DFT results

| Crystal | Symmetry | Functional | Result | experiment |
|---|---|---|---|---|
| Ba2Rh3PdH | R3m | r²SCAN | ρ 8.92 g/cc; cohesive energy per atom 4.16 eV atom⁻¹; electronic density of states at the Fermi level N(E_F) 0.51 per eV per atom | - |
| NaAlP2S6 | Fdd2 | r²SCAN | ρ 2.14 g/cc; energy above the lowest-energy combination of other phases -35 meV per atom; cohesive energy per atom 3.69 eV atom⁻¹ | - |
| H3PO2 | Cmc2_1 | r²SCAN+rVV10 | ρ 1.58 g/cc; energy above the lowest-energy combination of other phases 81 meV per atom; cohesive energy per atom 3.73 eV atom⁻¹ | H3PO2 (phase not stated): density = 1.493 g/cm³ (292 K) |
| CaBe3O4 | C222_1 | r²SCAN | ρ 2.96 g/cc; energy above the lowest-energy combination of other phases 86 meV per atom; cohesive energy per atom 6.06 eV atom⁻¹ | - |